| Compound | Symmetry | Theory | Result |
|---|---|---|---|
| Y2S | P4/nmm | DFT-PBEsol | cell volume V (Z = 2) 149.7 Å³ |
| Zr6Sc3C8 | P1 | DFT-r2SCAN | cell volume 236.6 Å³; number of formula units Z 1; volume per atom 13.92 Å³ |
| Ge2Sn7C | Imm2 | PET-OMat-S (machine-learned potential) | unit cell volume (20 atoms) 588.3 Å³ |
| Al3Cu4Mo | P4/mmm | SevenNet-0 (machine-learned potential) | volume of the conventional unit cell (Z = 1) 106.6 Å³ |
| pyrite-type palladium diselenide | - | DFT (LDA) | volume of the conventional unit cell 227.4 Å³; number of atoms in the cell 12 |
| Zr5NbN5 | C2/m | PET-OMAD-S (machine-learned potential) | unit cell volume 277.0 Å³; number of formula units Z 2 |
| Pb3InPd2 | Fmm2 | DFT-r2SCAN | cell volume (Z = 4) 546.9 Å³ |
| Nd5AsS4 | I4/mmm | DFT-r2SCAN | cell volume V (Z = 2) 491.4 Å³ |